Calculations on Zr2CuP (space group No. 38) with r2SCAN yield an elastic constant C44 of 92.0 GPa, an elastic constant C55 of 97.8 GPa and an elastic constant C66 of 133 GPa.
Calculations on Cu3Ag (space group No. 12) with r2SCAN yield an elastic constant C44 of 60.0 GPa, an elastic constant C55 of 49.4 GPa, an elastic constant C66 of 53.9 GPa, an elastic constant C15 of 30.7 GPa, an elastic constant C25 of -6.7 GPa and an elastic constant C35 of -25.5 GPa.
With r2SCAN, we obtain for Ca2WO5 (space group No. 5) an elastic constant C11 of 127 GPa, an elastic constant C12 of 59.5 GPa, an elastic constant C13 of 59.6 GPa, an elastic constant C22 of 99.7 GPa, an elastic constant C23 of 71.7 GPa and an elastic constant C33 of 189 GPa.
Calculations on C11H17N3O3 (space group Pc) with r²SCAN+rVV10 yield an elastic constant C11 of 17.5 GPa, an elastic constant C12 of 8.9 GPa, an elastic constant C13 of 12.9 GPa, an elastic constant C22 of 25.0 GPa, an elastic constant C23 of 15.3 GPa and an elastic constant C33 of 26.7 GPa.
With r²SCAN+rVV10, we obtain for CoTeSe2 (space group No. 11) an elastic constant C46 of -5.9 GPa.
Calculations on cobalt antimony sulfide (CoSbS) (space group No. 61) with r2SCAN yield an elastic constant C11 of 274 GPa, an elastic constant C12 of 49.3 GPa, an elastic constant C13 of 48.3 GPa, an elastic constant C22 of 225 GPa, an elastic constant C23 of 49.9 GPa and an elastic constant C33 of 257 GPa.
With r2SCAN, we obtain for Lu5Y3O12 (space group No. 24) an elastic constant C11 of 238 GPa, an elastic constant C12 of 119 GPa, an elastic constant C13 of 119 GPa, an elastic constant C22 of 239 GPa, an elastic constant C23 of 119 GPa and an elastic constant C33 of 239 GPa.
With r2SCAN, we obtain for Ru2GaGe (space group No. 123) an elastic constant C11 of 346 GPa, an elastic constant C12 of 196 GPa, an elastic constant C13 of 150 GPa, an elastic constant C33 of 391 GPa, an elastic constant C44 of 69.4 GPa and an elastic constant C66 of 121 GPa.
With r2SCAN, we obtain for chalcopyrite silver aluminium sulfide an elastic constant C11 of 92.0 GPa, an elastic constant C12 of 60.8 GPa, an elastic constant C13 of 61.2 GPa, an elastic constant C33 of 82.7 GPa, an elastic constant C44 of 24.5 GPa and an elastic constant C66 of 32.1 GPa.
With r2SCAN, we obtain for Fe7Sn8 (space group No. 10) an elastic constant C11 of 176 GPa, an elastic constant C12 of 42.0 GPa, an elastic constant C13 of 52.4 GPa, an elastic constant C22 of 152 GPa, an elastic constant C23 of 56.7 GPa and an elastic constant C33 of 134 GPa.
With r2SCAN, we obtain for PdPtF6 (space group No. 148) an elastic constant C11 of 64.1 GPa, an elastic constant C12 of 19.1 GPa, an elastic constant C13 of 38.8 GPa, an elastic constant C33 of 76.7 GPa, an elastic constant C44 of 39.2 GPa and an elastic constant C14 of -17.1 GPa.
Calculations on Y5SnS5 (space group No. 12) with r²SCAN+rVV10 yield an elastic constant C46 of -1.5 GPa.
Calculations on YNiZnGa2 (space group No. 119) with r2SCAN yield an elastic constant C11 of 151 GPa, an elastic constant C12 of 70.4 GPa, an elastic constant C13 of 84.1 GPa, an elastic constant C33 of 148 GPa, an elastic constant C44 of 38.5 GPa and an elastic constant C66 of 42.3 GPa.
With r²SCAN+rVV10, we obtain for NaEu(C2O4)(SO3)·3H2O (space group No. 2) an elastic constant C24 of -3.5 GPa, an elastic constant C25 of 2.3 GPa, an elastic constant C26 of -3.3 GPa, an elastic constant C34 of 5.2 GPa, an elastic constant C35 of 4.2 GPa and an elastic constant C36 of -1.2 GPa.
Calculations on Y2CuGeBi (space group No. 194) with r2SCAN yield an elastic constant C11 of 145 GPa, an elastic constant C12 of 48.9 GPa, an elastic constant C13 of 51.5 GPa, an elastic constant C33 of 112 GPa and an elastic constant C44 of 55.7 GPa.
With r2SCAN, we obtain for Cu2(SeO3)2·H2O (space group No. 14) an elastic constant C44 of 31.4 GPa, an elastic constant C55 of 26.4 GPa, an elastic constant C66 of 33.1 GPa, an elastic constant C15 of -19.0 GPa, an elastic constant C25 of -9.2 GPa and an elastic constant C35 of -15.2 GPa.
With r2SCAN, we obtain for Y6Ge2AsS3 (space group No. 12) an elastic constant C44 of 74.6 GPa, an elastic constant C55 of 47.5 GPa, an elastic constant C66 of 47.5 GPa, an elastic constant C15 of 14.2 GPa, an elastic constant C25 of -6.0 GPa and an elastic constant C35 of -4.4 GPa.
Calculations on Ba2CuZnFe2F14 (space group No. 15) with r²SCAN+U yield an elastic constant C44 of 19.2 GPa, an elastic constant C55 of 25.8 GPa, an elastic constant C66 of 17.0 GPa, an elastic constant C15 of -3.1 GPa, an elastic constant C25 of 0.1 GPa and an elastic constant C35 of 8.4 GPa.
Calculations on LaSc2Ag (space group P4/mmm) with r2SCAN yield an elastic constant C11 of 89.9 GPa, an elastic constant C12 of 24.5 GPa, an elastic constant C13 of 39.2 GPa, an elastic constant C33 of 66.7 GPa, an elastic constant C44 of 38.1 GPa and an elastic constant C66 of 35.1 GPa.
Calculations on CaFe2PN (space group Cmcm) with r2SCAN yield an elastic constant C11 of 200 GPa, an elastic constant C12 of 73.7 GPa, an elastic constant C13 of 66.9 GPa, an elastic constant C22 of 277 GPa, an elastic constant C23 of 45.2 GPa and an elastic constant C33 of 224 GPa.
Calculations on calcium orthogermanate (Ca2GeO4) (space group No. 14) with r2SCAN yield an elastic constant C46 of -9.6 GPa.
Calculations on Ca4Ta2O9 (space group No. 176) with r2SCAN yield an elastic constant C11 of 222 GPa, an elastic constant C12 of 105 GPa, an elastic constant C13 of 59.2 GPa, an elastic constant C33 of 132 GPa and an elastic constant C44 of 46.3 GPa.
Calculations on Mg2Ni6C (space group No. 225) with r2SCAN yield an elastic constant C11 of 245 GPa, an elastic constant C12 of 136 GPa and an elastic constant C44 of 104 GPa.
With r²SCAN+U, we obtain for NiVO4 (space group No. 12) an elastic constant C46 of -1.2 GPa.
Calculations on Hf8RuTe6 (space group No. 59) with r2SCAN yield an elastic constant C44 of 27.7 GPa, an elastic constant C55 of 37.1 GPa and an elastic constant C66 of 49.8 GPa.
With r²SCAN+rVV10, we obtain for La6YTe8 (space group No. 225) an elastic constant C11 of 132 GPa, an elastic constant C12 of 11.7 GPa and an elastic constant C44 of 13.8 GPa.
Calculations on triniobium octachloride (Nb3Cl8) (space group No. 164) with r²SCAN+rVV10 yield an elastic constant C11 of 115 GPa, an elastic constant C12 of 31.8 GPa, an elastic constant C13 of 9.9 GPa, an elastic constant C33 of 34.3 GPa, an elastic constant C44 of 7.8 GPa and an elastic constant C14 of -1.6 GPa.
Calculations on C12H10F3N3O (space group No. 2) with r²SCAN+rVV10 yield an elastic constant C24 of -1.0 GPa, an elastic constant C25 of -1.0 GPa, an elastic constant C26 of 0.2 GPa, an elastic constant C34 of 2.3 GPa, an elastic constant C35 of -0.3 GPa and an elastic constant C36 of -0.7 GPa.
Calculations on LaMgPd2In4 (space group No. 38) with r2SCAN yield an elastic constant C44 of 19.5 GPa, an elastic constant C55 of 36.0 GPa and an elastic constant C66 of 57.7 GPa.
Calculations on Y4CNSe2 (space group No. 10) with r2SCAN yield an elastic constant C46 of 13.7 GPa.
With r2SCAN, we obtain for Ag2HgSiSeS3 (space group No. 8) an elastic constant C11 of 93.9 GPa, an elastic constant C12 of 36.5 GPa, an elastic constant C13 of 51.4 GPa, an elastic constant C22 of 68.6 GPa, an elastic constant C23 of 42.2 GPa and an elastic constant C33 of 69.2 GPa.
Calculations on MgWPd6 (space group No. 123) with r2SCAN yield an elastic constant C11 of 270 GPa, an elastic constant C12 of 144 GPa, an elastic constant C13 of 138 GPa, an elastic constant C33 of 251 GPa, an elastic constant C44 of 104 GPa and an elastic constant C66 of 115 GPa.